Calculated properties

## YNiHgGe2 [I-4m2], +0.75% biaxial strain in the (001) plane
r2SCAN-L results
density of states within about 0.2 eV of the Fermi level: 0.267 states/eV per atom
energy relative to the unstrained cell: 0.904 meV/atom
mean in-plane stress, positive in tension: 0.934 GPa

## MnCo2Sn [Fm-3m], -1.5% biaxial strain in the (001) plane
PBEsol+SOC results
density of states within about 0.2 eV of the Fermi level: 0.329 states/eV per atom
largest spin moment on one atom: 3.148 μB
largest orbital moment on one atom, in size: 0.033 μB
experiment: unstrained MnCo2Sn (L2_1, Fm-3m): ordered moment 3.6 μB (for Mn)

## Sr2Zn2Al [Immm]
HSE12s results
density of states within about 0.2 eV of the Fermi level: 0.551 states/eV per atom

## PdAu3Ga6 [P3m1], at 8 GPa
DFT-PBEsol results
density of states within about 0.2 eV of the Fermi level: 0.287 states/eV per atom

## B2 VRu [Pm-3m]
BLYP results
density of states within about 0.2 eV of the Fermi level: 1.966 states/eV per atom
mean Fermi velocity: 2.702 10⁵ m/s

## La2Ni2Ga(100) surface [Cmmm], 7.9 Å slab
DFT-r2SCAN results
density of states within about 0.2 eV of the Fermi level: 0.700 states/eV per atom

## Y2ScAl6 [P6/mmm]
TM results
density of states within about 0.2 eV of the Fermi level: 0.358 states/eV per atom

## Hf3Cu [P4/mmm]
LAK results
density of states within about 0.2 eV of the Fermi level: 0.861 states/eV per atom
mean Fermi velocity: 2.214 10⁵ m/s

## CoPd5 [P-62m]
DFT-r2SCAN results
remark: doubtful: the run may have ended in a false, metastable or unconverged electronic or spin state
density of states within about 0.2 eV of the Fermi level: 1.052 states/eV per atom
spin polarisation near the Fermi level: -71.45 %

## Sr2Cu3O5 [Cmmm]
BEEF-vdW results
density of states within about 0.2 eV of the Fermi level: 0.321 states/eV per atom

## Mo3In [Cmmm]
optB86b-vdW results
density of states within about 0.2 eV of the Fermi level: 0.663 states/eV per atom
mean Fermi velocity: 4.861 10⁵ m/s

## Hf2WC3 [P-3m1]
BLYP results
density of states within about 0.2 eV of the Fermi level: 0.241 states/eV per atom

## Sr2RuAlO6 [Fm-3m]
DFT-PBEsol results
remark: not the ground state
density of states within about 0.2 eV of the Fermi level: 0.332 states/eV per atom
spin polarisation near the Fermi level: 10.10 %
shear modulus (Hill average): 105.3 GPa
Young's modulus (Hill average): 263.5 GPa
elastic constant C11: 304.1 GPa
elastic constant C12: 112.2 GPa

## TiTaMo4 [F-43m]
DFT-r2SCAN results
density of states within about 0.2 eV of the Fermi level: 0.623 states/eV per atom

## Sc4Ag2CuAl [R-3m]
DFT-PBEsol results
density of states within about 0.2 eV of the Fermi level: 0.861 states/eV per atom
shear modulus (Hill average): 35.74 GPa
Young's modulus (Hill average): 94.79 GPa
elastic constant C11: 148.8 GPa
elastic constant C12: 72.88 GPa
elastic constant C13: 51.05 GPa

## Zn3Al [C2/m], biaxially strained by +2% in the (010) plane
r2SCAN-L results
density of states within about 0.2 eV of the Fermi level: 0.299 states/eV per atom
mean in-plane stress, positive in tension: 1.593 GPa

## AgCuZn4 [C2/m], -3% biaxial strain in the (100) plane
DFT-r2SCAN results
density of states within about 0.2 eV of the Fermi level: 0.196 states/eV per atom
mean in-plane stress, positive in tension: -3.269 GPa

## BaLa2Se3 [P-3m1], +3.6% shear strain between [11-20] and [0001]
DFT-PBEsol results
density of states within about 0.2 eV of the Fermi level: 0.468 states/eV per atom
energy relative to the unstrained cell: 6.053 meV/atom
shear stress: 1.844 GPa

## MgYAuGa [F-43m]
DFT (LDA) results
remark: doubtful
density of states within about 0.2 eV of the Fermi level: 0.326 states/eV per atom
mean Fermi velocity: 8.398 10⁵ m/s

## 3C-Ag, +1.5% biaxial strain in (110), no Poisson relaxation
SCC-DFTB (tight binding) results
density of states within about 0.2 eV of the Fermi level: 0.346 states/eV per atom
mean Fermi velocity: 11.53 10⁵ m/s
energy relative to the unstrained cell: 5.969 meV/atom
mean in-plane stress, positive in tension: 3.222 GPa

## Bi3S4 [R-3m], biaxially strained by -0.8% in the (0001) plane
DFT (LDA) results
density of states within about 0.2 eV of the Fermi level: 0.396 states/eV per atom
energy relative to the unstrained cell: 1.042 meV/atom
mean in-plane stress, positive in tension: -0.653 GPa

## LaRhP [I4_1md], -0.8% strain applied along the [110] axis
MN12-L results
density of states within about 0.2 eV of the Fermi level: 0.496 states/eV per atom

## Mn2FePdNi2 [P3m1]
SOGGA results
density of states within about 0.2 eV of the Fermi level: 1.175 states/eV per atom
spin polarisation near the Fermi level: -16.66 %
largest spin moment on one atom: 3.276 μB

## ZrGe2 [P4/nmm]
LDA (VWN) results
density of states within about 0.2 eV of the Fermi level: 0.851 states/eV per atom